DFT results

At the r2SCAN+D3 level, Ge$_6$As$_{21}$Sb$_{13}$S$_{60}$ glass (at.%) (remark: a learned potential made the glass) shows an energy of formation of -0.160 eV/atom.

At the r2SCAN level, (SiO$_2$)$_{0.69}$(Ta$_2$O$_5$)$_{0.19}$(MgO)$_{0.119}$ glass (remark: a learned potential made the glass) shows an energy of formation of -2.919 eV/atom.

At the r2SCAN level, Si$_{0.44}$Y$_{0.28}$Al$_{0.2}$Ti$_{0.08}$O$_{1.346}$N$_{0.276}$ glass (remark: a learned potential made the glass) shows an energy of formation of -2.878 eV/atom.

At the r2SCAN level, (Al$_2$O$_3$)$_{0.527}$(SiO$_2$)$_{0.473}$ glass (remark: a learned potential made the glass) shows an energy of formation of -3.038 eV/atom.

According to r2SCAN, (SiO$_2$)$_{0.942}$(Sc$_2$O$_3$)$_{0.058}$ glass (remark: a learned potential made the glass) has an energy of formation of -2.978 eV/atom.